Task: estimate the DFT (LDA) result for F6InSc (R-3, rhombohedral) (remark: doubtful: it relaxed to a cell whose proportions differ from the given one's by over 8%).
Answer: volume of the conventional unit cell (hexagonal axes) 325.1 Å³ and number of formula units Z 3